DFT results

Li3BaSr2BiSb2 (space group No. 38)
functional: r2SCAN+rVV10
hole eff. mass (a direction): 0.19 mₑ
mh* along b: 0.66 mₑ
hole effective mass along [001]: 0.71 mₑ

K3PuBr7 (space group No. 8)
functional: r2SCAN+rVV10
hole effective mass along [101]: 1.3 mₑ

NaAuS4O14 (space group No. 14)
functional: r2SCAN
mh at 12° to [100]: 6.7 mₑ
mh* along b: 13 mₑ
effective mass of holes at 12° to the ab-plane normal: 22 mₑ

Rb2NaVOF5 (space group No. 107)
functional: r2SCAN+U
m* of holes parallel to the (001) plane: 13 mₑ

CoAlCl6 (space group No. 5)
functional: r2SCAN+U+rVV10
hole effective mass at 13° from [101]: 1.9 mₑ
mh* along b: 2.3 mₑ
hole effective mass at 15° from [10−1]: 12 mₑ

C13H11NO (space group No. 2)
functional: r2SCAN+rVV10
m* of holes at 5° from the normal to (100): 4.6 mₑ
effective mass of holes at 14° to the ab-plane normal: 9.8 mₑ

V2O3F2 (space group No. 2)
functional: r2SCAN+U
hole effective mass at 3° from [110]: 2.6 mₑ
hole effective mass at 28° from [1−11]: 8.4 mₑ
hole effective mass at 9° from [011]: 20 mₑ

Ba2OsOF6 (space group No. 9)
functional: r2SCAN
hole effective mass along [001]: 1.4 mₑ